DFT results

At the DFT-r2SCAN level, BaPtAl4Ge2 (space group R-3m) shows an electrons per atom (filled shells, Ge 4s) of 1.4, a band centre from the Fermi level (filled shells, Ge 4s) of -8.21 eV, an electrons per atom (filled shells, Ge 4p) of 3.4 and a band centre from the Fermi level (filled shells, Ge 4p) of -2.33 eV.